First-principles data

Within PBEsol + spin-orbit coupling, tetragonal Hf₃Se₂ (I4/mmm) is found to have an unscreened plasma frequency of 3.5 eV, a square root of the mean-square Fermi velocity of 0.55 ×10⁶ m/s, a N_↑(E_F) + N_↓(E_F) of 0.33 per eV per atom, an EPC constant λ of 0.29, a transport e-ph coupling strength (λ_tr) of 0.34 and a phonon energy at which the cumulative transport electron-phonon coupling reaches half its total of 9.9 meV.
Within r2SCAN meta-GGA, tetragonal Sc₂IrAu (P4/mmm) is found to have an unscreened Drude ħω_p of 5.50 eV, a lowest principal unscreened plasma frequency of 4.83 eV, a lowest plasmon energy of 12.41 eV, a localised surface plasmon Q factor (−ε_1/ε_2) for 633 nm light of 0.39, a solar absorptivity of the opaque material of 41 % and a light transmittance τ_v of a 10 nm layer of 47 %.
Within r2SCAN + spin-orbit coupling, monoclinic AuAsO₃ (C2/m) (remark: The undoped crystal's own electrons and holes change the coefficient by 10 μV/K or more up to 10²⁰ per cm³ at 300 K, up to 10²⁰ at 600 K and up to 10²¹ at 900 K, and the second set's often at heavier doping and lower temperature too. Those values, of which some even have their sign reversed, hang on the overlap, and on giving electrons and holes the same relaxation time. r2SCAN can close a real gap. HSE06 gives these bands a gap of 0.30 eV) is found to have a zero-doping Seebeck coefficient at 300 K in the third most conductive principal direction of -29 μV K⁻¹, a zero-doping Seebeck coefficient at 600 K in the third most conductive principal direction of -23 μV K⁻¹ and a zero-doping Seebeck coefficient at 900 K in the third most conductive principal direction of -17 μV K⁻¹.
Within r2SCAN meta-GGA, Li4Ba (P63/mmc) is found to have a calculated band-gap energy of 0.00 eV.
Within r2SCAN + spin-orbit coupling, monoclinic Cs₂Cr₂O₇ (C2/c) is found to have a spin splitting of the valence band of 0.00 meV, a VB spin-splitting coefficient α of 0.00 eV Å, a spin-splitting energy ΔE (CB) of 0.00 meV and a spin-splitting parameter α of the conduction band of 0.00 eV Å.
Within r2SCAN+rVV10, trigonal RbCaNpCl₆ (P3̄1c) is found to have a formation energy from the elements of -2.53 eV atom⁻¹.
Within Boltzmann equation in PET-MAD, on a structure that the potential relaxed and DFT didn't, rhombohedral Mg₂ScNbO₆ (R3) (temperature: 300) is found to have an average lattice thermal conductivity at 300 K from the Boltzmann transport equation with a machine-learned potential of 9.01 W/mK, a largest principal value of the lattice thermal conductivity tensor at 300 K (machine learning interatomic potential, phonon BTE) of 9.18 W/mK, a LTC in the most thermally resistive direction at 300 K from the phonon Boltzmann equation with MLIP force constants of 8.93 W/mK, a κ_L anisotropy (max/min) at 300 K from the phonon BTE with an ML potential of 1.03, a directionally averaged lattice thermal conductivity κ_L of the isotopically pure crystal at 300 K from the phonon BTE with an ML potential of 9.05 W/mK and a mean frequency-normalised phonon linewidth at 300 K from MLIP-based Boltzmann transport of 1.60 %.
Within HSE06 hybrid DFT, rhombohedral CaTiSn(PO₄)₃ (R3c) is found to have a calculated minimum direct band gap of 2.52 eV and a calculated band gap with SOC of 2.52 eV.
Within r2SCAN shifted to the HSE06 gap, tetragonal Na₂MnGaS₄ (I4̄) is found to have a long-wavelength index of refraction of 2.37, an ε_∞ of 5.64, an index of refraction n for 589 nm light of 2.55, a double refraction at long wavelengths of 0.273, a birefringence value (Δn) at λ = 589 nm of 0.420 and a threshold energy for direct absorption of 1 per micrometer of 1.88 eV.
alpha-SnO (P4/nmm) was studied in r2SCAN meta-GGA, where its mass per unit volume equals 6.25 g/cm³ and its E_coh per atom equals 4.41 eV atom⁻¹. Experiment gives it a density of 6.45 g/cm³ (tP4) and a cohesive energy of 4.3 eV per atom (heat of atomization of crystalline solid).
Within PBEsol+DMFT at 600 K, K2NiF4-type Ba₂RuO₄ is found to have a proportion of states on the magnetic ions at the poorer edge of the DMFT band gap, defined as 0 if the gap is absent or set by a broad band of 0.00 %.
Within r2SCAN meta-GGA, tetragonal SrPdPtIn₂ (P4/nmm) is found to have an interband ε_2 at 0.5 eV of 86, an interband ε_2 at 0.75 eV of 57, an interband ε_2 at 1 eV of 36, an interband ε_2 at 1.25 eV of 22, an interband ε_2 at 1.5 eV of 16 and an interband ε_2 at 2 eV of 11.
tetragonal BaGa₃Al₄ (P4/mmm) was studied in DFT (PBEsol), where its electrical resistivity at 300 K equals 16.6 μΩ·cm.
Within HISS, the monoclinic In₃Ga₂P₃Sb₂(0 1 0) surface (Cm) (d_slab = 8.4 Å) is found to have a surface electron affinity χ of 3.76 eV.
Within r2SCAN + spin-orbit coupling, p-type conduction in tetragonal HgBeS₂ (I4̄2d) is found to have a maximum power factor divided by relaxation time at 300 K of 16 ×10¹⁰ W/(m K² s), a maximum power factor divided by relaxation time at 600 K of 43 ×10¹⁰ W/(m K² s) and a maximum power factor divided by relaxation time at 900 K of 60 ×10¹⁰ W/(m K² s).
Within r2SCAN shifted to the HSE06 gap, tetragonal Cs₂PdF₄ (P4/mmm) is found to have a refractive index for 589 nm light polarised normal to the c axis of 1.55 and a refractive index n_c at 589 nm of 1.52.